First-principles data

PBEsol predicts that orthorhombic SnPbGeSi in I2$_{1}$2$_{1}$2$_{1}$, orthorhombic has a conventional cell volume (16 atoms) of 459.7 Å³.
r²SCAN predicts that rhombohedral Y$_{2}$AuSe in R$\bar{3}$m, rhombohedral has a conventional cell volume (hexagonal axes, Z = 3) of 301.3 Å³.
LDA gives trigonal Cd$_{2}$SSe in P3m1, trigonal a conventional cell volume of 100.9 Å³ and a number of formula units Z of 1.
LDA gives monoclinic CsHS in P2$_{1}$/m, monoclinic a conventional cell volume of 165.4 Å³ and a number of atoms in the cell of 6.
r²SCAN predicts that CsCl-type VMn has a conventional cell volume of 26.34 Å³ and a number of formula units Z of 1.
r²SCAN predicts that monoclinic AgPd$_{3}$Zn$_{2}$Si$_{4}$ in C2, monoclinic has a conventional cell volume of 328.5 Å³ and a number of atoms in the cell of 20.
r²SCAN+SOC gives tetragonal LaPtP in I4$_{1}$md, tetragonal a conventional cell volume (Z = 4) of 253.9 Å³.
PBE predicts that monoclinic In$_{3}$Ga$_{4}$AlAs$_{8}$ in Pm, monoclinic has a conventional cell volume of 413.6 Å³, a number of formula units Z of 1 and a volume per atom of 25.85 Å³.